formula & space group & functional & result \\
\hline
FeRbS$_{4}$U$_{2}$ & Cmcm, No. 63 & r2SCAN & energy above hull (E$_{hull}$) 72 meV atom⁻¹; energy of cohesion 5.06 eV per atom; mass density 6.43 g cm⁻³; spin-orbit-corrected formation energy per atom -1.520 eV per atom \\
Ba$_{3}$CaMo$_{2}$O$_{9}$ & C2, No. 5 & r2SCAN+U and HSE06 & high-frequency dielectric constant 4.99; ionic dielectric constant 25.2; refr. index 2.23; Δn 0.070; optical reflectivity at photon energies below E$_{g}$ 0.146; α$_{e}$ 29.6 Å³ per formula unit \\
B$_{4}$C$_{2}$CsN$_{3}$ & C2/c, No. 15 & r2SCAN & total magnetic moment per atom 0.00 μ_B/atom \\
CrO$_{6}$PuZn & P$\bar{3}$1c, No. 163 & r2SCAN+U & mean Zn Bader volume 9.1 Å3; mean Cr Bader volume 7.4 Å3; mean Pu Bader volume 13.1 Å3; mean O Bader volume 12.1 Å3 \\